Computed values

Sr3AlO [Pm-3m, cubic] | r²SCAN+rVV10 | N_4d(EF) of Sr in states/(eV·Sr atom) 0.33 | N_3p(EF) of Al in states/(eV·Al atom) 0.87 | N_2p(EF) of O in states/(eV·O atom) 0.004